compound  symmetry  system  functional  remark  result
amorphous Zn42Ga29Ge29 oxide  -  -  r2SCAN+rVV10  a learned potential made the glass  Cahill-Pohl minimum thermal conductivity at 300 K 0.94 W/(m K); Cahill-Pohl minimum thermal conductivity at high temperature 1.0 W/(m K); longitudinal speed of sound 4.85 km/s; transverse speed of sound 2.55 km/s
C₉H₁₄O₅  P2₁  -  r2SCAN+rVV10  -  mean Bader charge (C) 0.50 e; mean Bader charge (H) 0.09 e; mean Bader charge (O) -1.15 e
Mg2GeO4  Fd-3m  O vacancy  r2SCAN with HSE06 band edges  further charges may be stable  zero phonon line (electron capture at charge +1) 2.67 eV
Ga₂S₂Te  I4₁md  -  r2SCAN+rVV10 and r2SCAN  -  electron Frohlich coupling 0.668; electron polaron binding 21 meV; electron polaron mass 0.45 m_e; mean longitudinal polar phonon 32 meV